## Lu$_{3}$AlO$_{6}$ (P2$_{1}$/c)
PBE results
volume of the conventional unit cell (20 atoms): 236.2 Å³